Simulation summary

r²SCAN gives calcium monoaluminate (CaAl2O4) [P21/m] a vibrational entropy (50 K) of 1.4 J/(mol K), a vibrational entropy (100 K) of 11.2 J/(mol K), a vibrational entropy (200 K) of 49.0 J/(mol K), a vibrational entropy (298 K) of 89.6 J/(mol K), a vibrational entropy (600 K) of 188.3 J/(mol K) and a vibrational entropy (1000 K) of 272.3 J/(mol K). Experimentally, CaAl2O4 (P21/c) has a standard entropy of 114.2 J/(mol K) (298.15 K).
r²SCAN predicts that HfTa3Cr8 [P3m1] has an energy above hull of 78 meV/atom, a cohesive energy of 4.77 eV/atom, a states at Fermi level of 0.64 per eV per atom, an unenhanced Sommerfeld coefficient of 18.1 mJ/(mol K²), a density of 11.32 g/cm³ and a formation energy with spin-orbit coupling of 0.071 eV/atom.
r²SCAN predicts that SnNb3S6 [P6322] has an energy above hull of 0.0 meV/atom, a cohesive energy of 5.21 eV/atom, a states at Fermi level of 0.29 per eV per atom, an unenhanced Sommerfeld coefficient of 6.9 mJ/(mol K²), a density of 4.60 g/cm³ and a formation energy with spin-orbit coupling of -1.179 eV/atom. Measurements on SnNb3S6 (hexagonal, Sn-intercalated NbS2) find a density of 4.707 g/cm³ (calculated from X-ray cell).
r2SCAN+rVV10 predicts that In3SbS2 [Pmn21] has an isochoric heat capacity (50 K) of 71.4 J/(mol K), an isochoric heat capacity (100 K) of 116.4 J/(mol K), an isochoric heat capacity (200 K) of 139.2 J/(mol K), an isochoric heat capacity (298 K) of 144.6 J/(mol K), an isochoric heat capacity (600 K) of 148.2 J/(mol K) and an isochoric heat capacity (1000 K) of 149.4 J/(mol K).
PBEsol+DMFT gives Hf2NiAs [P21/m] an electronic heat capacity coefficient γ of 6.556 mJ/(mol K²).
r²SCAN predicts that Pd9Pt2Au [P4/mmm] has an energy above hull of 7 meV/atom, a cohesive energy of 4.34 eV/atom, a states at Fermi level of 1.58 per eV per atom, an unenhanced Sommerfeld coefficient of 44.6 mJ/(mol K²), a density of 14.07 g/cm³ and a formation energy with spin-orbit coupling of -0.037 eV/atom.
r²SCAN gives caesium hexafluorogermanate (Cs2GeF6) [Fm-3m] an isochoric heat capacity (50 K) of 74.7 J/(mol K), an isochoric heat capacity (100 K) of 114.3 J/(mol K), an isochoric heat capacity (200 K) of 165.6 J/(mol K), an isochoric heat capacity (298 K) of 190.8 J/(mol K), an isochoric heat capacity (600 K) of 214.2 J/(mol K) and an isochoric heat capacity (1000 K) of 220.5 J/(mol K).
r2SCAN+rVV10 gives La4AsSe3 [Cmmm] an energy above hull of 0.0 meV/atom, a cohesive energy of 5.71 eV/atom, a states at Fermi level of 0.49 per eV per atom, an unenhanced Sommerfeld coefficient of 9.28 mJ/(mol K²) and a density of 6.33 g/cm³.
a learned potential, quasi-harmonic to first order, at constant pressure, without any electrons' part, on a structure that the potential relaxed and DFT didn't gives Zr2TaB6 [P6/mmm] a heat capacity at constant pressure at 300 K by a learned potential of 145.8 J/(mol K).
r²SCAN predicts that TaFeCoAl [F-43m] has an energy above hull of 15 meV/atom, a cohesive energy of 5.61 eV/atom, a states at Fermi level of 0.26 per eV per atom, an unenhanced Sommerfeld coefficient of 2.44 mJ/(mol K²), a density of 10.29 g/cm³ and a formation energy with spin-orbit coupling of -0.382 eV/atom.
r²SCAN gives Sc3S [Cmcm] a vibrational entropy (50 K) of 5.6 J/(mol K), a vibrational entropy (100 K) of 28.8 J/(mol K), a vibrational entropy (200 K) of 77.6 J/(mol K), a vibrational entropy (298 K) of 112.8 J/(mol K), a vibrational entropy (600 K) of 179.6 J/(mol K) and a vibrational entropy (1000 K) of 229.6 J/(mol K).
r²SCAN gives gamma′-tetracobalt nitride (Co4N) an energy above hull of 94 meV/atom, a cohesive energy of 4.65 eV/atom, a states at Fermi level of 0.98 per eV per atom, an unenhanced Sommerfeld coefficient of 11.50 mJ/(mol K²) and a density of 8.16 g/cm³.
r²SCAN predicts that Sc5In [Cmmm] has an energy above hull of 43 meV/atom, a cohesive energy of 3.97 eV/atom, a states at Fermi level of 0.56 per eV per atom, an unenhanced Sommerfeld coefficient of 7.98 mJ/(mol K²) and a density of 3.94 g/cm³.
PBEsol+DMFT predicts that PtCuAsO [P4/nmm] has an electronic heat capacity coefficient γ of 3.064 mJ/(mol K²).
r²SCAN predicts that MgZnGa4 [P-1] has an energy above hull of 80 meV/atom, a cohesive energy of 2.42 eV/atom, a states at Fermi level of 0.25 per eV per atom, an unenhanced Sommerfeld coefficient of 3.54 mJ/(mol K²) and a density of 5.59 g/cm³.
PBEsol+DMFT predicts that YRh2Sn [I4/mmm] has an electronic heat capacity coefficient γ of 3.864 mJ/(mol K²).